## NbSiBi (P4/nmm)
DFT-r2SCAN results
unit cell volume (6 atoms): 117.5 Å³
volume per atom: 19.58 Å³

## Mn5CoNi (R3m)
DFT-PBEsol results
unit cell volume (hexagonal axes, Z = 3): 215.8 Å³

## SrInAl2Sb (P3m1)
DFT-PBEsol results
unit cell volume: 137.7 Å³
number of formula units Z: 1

## InGa5BN7 (R3m)
PET-OMAD-S (machine-learned potential) results
unit cell volume (hexagonal axes, 42 atoms): 468.7 Å³

## LiPt2In4 (P4/mmm)
DFT-r2SCAN results
unit cell volume (7 atoms): 135.7 Å³

## D019 YAl3 (P63/mmc)
optB86b-vdW results
unit cell volume: 156.2 Å³
number of formula units Z: 2

## ZrAgAu4 (F-43m)
vdW-DF-C09 results
unit cell volume (Z = 4): 444.1 Å³
volume per atom: 18.51 Å³

## ZnBeS2 (Pna2_1)
DFT-r2SCAN results
unit cell volume: 269.1 Å³
number of atoms in the cell: 16

## In4Se3S (P3m1)
PET-MAD-S 1.6+D3(BJ) (machine-learned potential) results
unit cell volume: 229.1 Å³
number of formula units Z: 1

## hexagonal close-packed Sr
DFT-PBEsol results
unit cell volume: 104.7 Å³
number of atoms in the cell: 2

## CdZn5O6 (C222)
DFT-r2SCAN results
unit cell volume (Z = 2): 298.7 Å³

## Sn (R-3m)
SOGGA results
unit cell volume (hexagonal axes): 232.6 Å³
number of atoms in the cell: 9

## L12 Fe3Ge
DFT-PBEsol results
unit cell volume (4 atoms): 45.99 Å³

## Co2RhSb3 (P-6m2)
r2SCAN+rVV10 results
unit cell volume (Z = 2): 207.8 Å³

## Ti13W2O32 (C2)
r2SCAN+rVV10 results
unit cell volume (Z = 2): 987.9 Å³

## SnRe2O6 (P-31m)
DFT-r2SCAN results
unit cell volume (9 atoms): 98.37 Å³

## tetradymite-type Bi2Te2Se (R-3m)
rev-vdW-DF2 results
unit cell volume (hexagonal axes): 493.9 Å³
number of atoms in the cell: 15
volume per atom: 32.93 Å³

## Zr3AgZn2 (P4mm)
vdW-DF2 results
unit cell volume: 125.2 Å³
number of formula units Z: 1
volume per atom: 20.87 Å³

## LaBiO3 (P21/m)
DFT-r2SCAN results
unit cell volume: 171.5 Å³
number of formula units Z: 2

## MgGaAlS3Se (P1)
PET-OMat-S (machine-learned potential) results
unit cell volume (Z = 1): 165.1 Å³

## TiTaAl2 (C2/m)
MACE-MPA-0 (machine-learned potential) results
unit cell volume (24 atoms): 391.5 Å³

## Ga4P2AsSb (P3m1)
DFT-PBEsol results
unit cell volume: 181.8 Å³
number of formula units Z: 1

## C6H12S2 (P-1)
r2SCAN+D3(BJ)-ATM results
unit cell volume (40 atoms): 401.3 Å³

## MoFe4Au (F-43m)
MACE-MPA-0 (machine-learned potential) results
unit cell volume (Z = 4): 306.6 Å³